Simulation summary

NbRu5Al4 [P4/mmm], at 1.5 GPa | LAK | D(E) averaged from about 0.2 eV below to about 0.2 eV above EF 0.554 states/eV per atom
TiCu₂, slab cut parallel to the (101̄0) plane, ca. 7 Å thick | HSE06 | D(E) averaged from about 0.2 eV below to about 0.2 eV above EF 0.769 states/eV per atom